Calculated properties

MACE-MPA-0 (machine-learned potential) gives Ag₃Pt₅ (Amm2) a B0 of 151 GPa. r²SCAN+rVV10 predicts that Mg₂HgZn₂Se₅ (I4̄m2) has a B0 of 57 GPa.